Within r²SCAN, V3RuIr6 (P21/m) is found to have a total spin moment of 1.33 μB per formula unit.

Y2Ga3 (Cmcm) was studied in r²SCAN, where its total spin moment equals 0.2 μB per formula unit.

TaNbTiVO8 (Cm) was studied in LDA (remark: another spin order may be lower), where its total spin moment equals 2.35 μB per formula unit.

Within GGA-PBEsol, LiRuO3 (P21/c) (remark: doubtful) is found to have a total spin moment of 0.00 μB per formula unit.

Bi12In19IrO48 (R-3) was studied in r²SCANh, where its total spin moment equals 0.00 μB per formula unit.

TiVO4 (Pmn21) was studied in LDA, where its total spin moment equals 0.96 μB per formula unit.

Within r²SCAN+U+rVV10, CrTiF8 (P21) (remark: the magnetic order is undecided) is found to have a total spin moment of 2.0 μB per formula unit.

Within r²SCAN, SrMg2Ga2N4 (P4/m) is found to have a total spin moment of 0.00 μB per formula unit.

B2 CoAl was studied in r²SCAN+rVV10 (remark: in its own antiferromagnetic order), where its total spin moment equals 0.00 μB per formula unit.

Rb2NiCl5 (I4mm) was studied in r²SCAN+U+rVV10, where its total spin moment equals 1.00 μB per formula unit.

FeAsO4 (P6422) was studied in r²SCAN+U, where its total spin moment equals 0.00 μB per formula unit.

K4Np3VTe8 (R-3m) was studied in r²SCAN+rVV10, where its total spin moment equals 0.00 μB per formula unit.

CsMoO2F3 (Imma) was studied in r²SCAN, where its total spin moment equals 0.00 μB per formula unit.

SrCaFeNbO6 (F-43m) was studied in GGA-PBEsol (remark: doubtful: the run may have ended in a false, metastable or unconverged electronic or spin state; other calculations of this phase find no net moment), where its total spin moment equals 3.29 μB per formula unit.

Ag6CuCl12 (P-1) was studied in r²SCAN+U+rVV10, where its total spin moment equals 1.00 μB per formula unit.

BaMgCdSe3 (Cmcm) was studied in r²SCAN+rVV10, where its total spin moment equals 0.00 μB per formula unit.

Within r²SCAN, V2Mo3O14 (P21/m) is found to have a total spin moment of 0.00 μB per formula unit.

Within r²SCAN, C15 Laves phase BaPd2 is found to have a total spin moment of 0.00 μB per formula unit.

Co2GeSi (P4/mmm) was studied in GGA-PBE (remark: another spin order may be lower), where its total spin moment equals 0.98 μB per formula unit.

Within r²SCAN+rVV10, Sc5Sn3O (P63/mcm) is found to have a total spin moment of 0.00 μB per formula unit.

LiCo11Ga24 (I4/mmm) was studied in r²SCAN, where its total spin moment equals 0.00 μB per formula unit.

calcite-type FeCO3 was studied in r²SCAN0 (remark: in its own antiferromagnetic order), where its total spin moment equals 0.00 μB per formula unit.

Within GGA-PBEsol, Mn3Si (Pm-3m) is found to have a total spin moment of 4.80 μB per formula unit.

Within optB86b-vdW, La7Ir5 (C2/m) is found to have a total spin moment of 0.00 μB per formula unit.

Within r²SCAN, Cs2BiCl5 (C2/m) is found to have a total spin moment of 0.00 μB per formula unit.

Au2AsPO6 (Cm) was studied in HSE06, where its total spin moment equals 0.00 μB per formula unit.

Na2C2 (I41/acd) was studied in r²SCAN, where its total spin moment equals 0.00 μB per formula unit.

MnFeCo3Pt3 (P4mm) was studied in GGA-PBE (remark: another spin order may be lower), where its total spin moment equals 11.20 μB per formula unit.

Within r²SCAN, SrMn2Co2Al2Ge2 (P4mm) (remark: the magnetic order is undecided) is found to have a total spin moment of 0.00 μB per formula unit.

zircon-type LuPO4 was studied in r²SCAN, where its total spin moment equals 0.00 μB per formula unit.

SnMoN2Br2 (P-6m2) was studied in GGA-PBE (remark: doubtful; another spin order may be lower), where its total spin moment equals 1.04 μB per formula unit.

SrMgGe (P4/nmm) was studied in r²SCAN, where its total spin moment equals 0.00 μB per formula unit.